Y3CuTe5 [Cmcm] by r²SCAN → volume of the conventional unit cell (36 atoms) 1184 Å³
Tl5Se2Cl [P4/ncc] by r²SCAN+rVV10 → volume of the unit cell (Z = 4) 937.6 Å³
cubic Cs2InBiBr6 [Fm-3m, cubic] by PET-OMat-S (machine-learned potential) → unit cell volume 1728 Å³, number of formula units Z 4
monoclinic MnRuBi2P2 [Pm, monoclinic] by PBEsol (remark: doubtful: it relaxed to a cell whose proportions differ from the given one's by over 8%) → unit cell volume 109.0 Å³, number of formula units Z 1
ZrPtGe [P63mc] by r²SCAN → unit cell volume 227.5 Å³, number of formula units Z 4
trigonal tellurium [P3121, trigonal] by LDA → volume of the conventional unit cell 92.95 Å³, number of atoms in the cell 3
rhombohedral Zn2AuInS4 [R-3m, rhombohedral] by r²SCAN → unit cell volume (hexagonal axes, 24 atoms) 517.9 Å³
monoclinic HfSi2O6 [C2, monoclinic] by r²SCAN → volume of the unit cell 273.9 Å³, number of atoms in the cell 18
tetragonal ordered SnSe0.8Te0.2 [I4/mmm, tetragonal] by PET-OMat-S (machine-learned potential) → volume of the unit cell 577.3 Å³, number of atoms in the cell 20
orthorhombic Si2As2O [Cmc21, orthorhombic] by PBEsol → unit cell volume 394.9 Å³, number of atoms in the cell 20, volume per atom 19.75 Å³
MgTi4Rh5 [P4/mmm] by r²SCAN → unit cell volume (Z = 1) 147.9 Å³
rhombohedral MgLu2CoO6 [R-3, rhombohedral] by vdW-DF → unit cell volume (hexagonal axes, 30 atoms) 337.0 Å³
YTlSSe [P-6m2] by HSE06 → unit cell volume (Z = 2) 221.4 Å³, volume per atom 27.67 Å³
tetragonal SrPt2SnSi [P4/nmm, tetragonal] by r²SCAN → unit cell volume 204.5 Å³, number of atoms in the cell 10, volume per atom 20.45 Å³
β-titanium by r²SCAN → volume of the unit cell 34.40 Å³, number of atoms in the cell 2
orthorhombic NaSm2CuS4 [Cmcm, orthorhombic] by r²SCAN → volume of the conventional unit cell 728.3 Å³, number of atoms in the cell 32